First-principles data

crystal & symmetry & method & result \\
\hline
BaGa2GeSe6 & C2/c & r2SCAN+rVV10 & closest Ga–Se contact distance 2.37 Å; closest Ge–Se contact distance 2.37 Å; closest Ba–Se contact distance 3.27 Å \\
ZrAuZn intermetallic & #187 & r2SCAN & optical absorption per unit volume of a small spherical particle in water between 400 and 700 nm 15 μm²/μm³; optical absorption per unit volume of a small spherical particle in water between 700 and 1350 nm 4.8 μm²/μm³ \\
Ca3Mg7Zn2 & R-3m & r2SCAN & average Bader volume per Ca atom 17.8 Å³; average Bader volume per Mg atom 21.7 Å³; average Bader volume per Zn atom 49.8 Å³ \\
Br$_7$IZr$_3$ & #156 & r2SCAN+rVV10 & mean net atomic charge of Zr from Bader analysis 1.68 e; mean net atomic charge of I from Bader analysis -0.54 e; mean net atomic charge of Br from Bader analysis -0.64 e \\